{"compound": "MgZnO2", "space_group": "R-3m, #166", "system": "zinc-site vacancy (VZn)", "method": "r²SCAN with HSE06 band edges", "unpaired electrons (charge -1)": 1, "unpaired electrons (charge -2)": 0.00}
{"compound": "HfPtGe", "space_group": "Pnma", "system": "electrons", "method": "r²SCAN with spin–orbit coupling", "remark": "The undoped crystal's own electrons and holes change the coefficient by 10 μV/K or more up to 10²⁰ per cm³ at 300 K, up to 10²⁰ at 600 K and up to 10²¹ at 900 K, and the second set's often at heavier doping and lower temperature too. Those values hang on the overlap, and on giving electrons and holes the same relaxation time. HSE06 gives these bands no gap", "Seebeck coefficient at 600 K (doping 1e+18 per cm³) [μV/K]": -18, "Seebeck coefficient at 600 K (doping 1e+19 per cm³) [μV/K]": -20, "Seebeck coefficient at 600 K (doping 1e+20 per cm³) [μV/K]": -42, "Seebeck coefficient at 600 K (doping 1e+21 per cm³) [μV/K]": -54}
{"compound": "MgZrP", "space_group": "P4/nmm, #129", "method": "r2SCAN", "permittivity at 633 nm (ε1)": 14, "permittivity at 633 nm (ε2)": 7.0}
{"compound": "Mn2CrAl", "space_group": "P4/mmm, #123", "method": "r2SCAN", "remark": "elastically unstable", "density [g/cm³]": 5.48}